{"compound": "Pt₅NiAg₄", "space_group": "P4/mmm, no. 123", "method": "PBEsol+DMFT", "Sommerfeld coefficient γ [mJ/(mol K²)]": 37.73}
{"compound": "TiW2Sn", "space_group": "Ama2", "method": "PBEsol+DMFT", "Sommerfeld coefficient γ [mJ/(mol K²)]": 2.972}
{"compound": "Y2CoNi3Si4", "space_group": "P-4m2", "system": "+1.5% biaxial strain in the (100) plane", "method": "PBEsol+DMFT", "Sommerfeld coefficient γ [mJ/(mol K²)]": 22.04}
{"compound": "SrIrNi", "space_group": "Imma, no. 74", "method": "PBEsol+DMFT", "Sommerfeld coefficient γ [mJ/(mol K²)]": 7.530}
{"compound": "MgPd₆Ga", "space_group": "P4/mmm, no. 123", "method": "PBEsol+DMFT", "Sommerfeld coefficient γ [mJ/(mol K²)]": 15.464}
{"compound": "CoNi₈", "space_group": "I4/mmm, no. 139", "method": "PBEsol+DMFT", "Sommerfeld coefficient γ [mJ/(mol K²)]": 222.03}
{"compound": "Li₄Co₃IrTe₈", "space_group": "R3̄m, no. 166", "method": "PBEsol+DMFT", "Sommerfeld coefficient γ [mJ/(mol K²)]": 14.32}
{"compound": "Hf₂Ir₂Co₂InGa", "space_group": "P4̄m2, no. 115", "method": "PBEsol+DMFT", "Sommerfeld coefficient γ [mJ/(mol K²)]": 47.552}
{"compound": "Hf₂TiSe₃Te₃", "space_group": "P3m1, no. 156", "system": "pressurized to 0.5 GPa", "method": "PBEsol+DMFT", "Sommerfeld coefficient γ [mJ/(mol K²)]": 5.400}
{"compound": "Ta2Ru", "space_group": "C2/m", "method": "PBEsol+DMFT", "Sommerfeld coefficient γ [mJ/(mol K²)]": 5.235}
{"compound": "RhNiSi3Ge", "space_group": "P2/m", "method": "PBEsol+DMFT", "Sommerfeld coefficient γ [mJ/(mol K²)]": 3.318}
{"compound": "PdPt₂AgO₆", "space_group": "Cmmm, no. 65", "system": "under biaxial strain of +2.4% in the (001) plane", "method": "PBEsol+DMFT", "Sommerfeld coefficient γ [mJ/(mol K²)]": 13.99}
{"compound": "C54 TiGe2", "space_group": "Fddd", "system": "+0.5% biaxial strain in the (010) plane", "method": "PBEsol+DMFT", "Sommerfeld coefficient γ [mJ/(mol K²)]": 2.895}
{"compound": "NbCo₂Ni", "space_group": "R3̄m, no. 166", "system": "(0001) face, thickness t = 6.2 Å", "method": "PBEsol+DMFT", "Sommerfeld coefficient γ [mJ/(mol K²)]": 26.048}
{"compound": "Rh₂Al₃", "space_group": "P3̄m1, no. 164", "method": "PBEsol+DMFT", "Sommerfeld coefficient γ [mJ/(mol K²)]": 7.160}
{"compound": "TiPdSi", "space_group": "Pnma, no. 62", "system": "(010) face, thickness t = 5.6 Å", "method": "PBEsol+DMFT", "Sommerfeld coefficient γ [mJ/(mol K²)]": 10.449}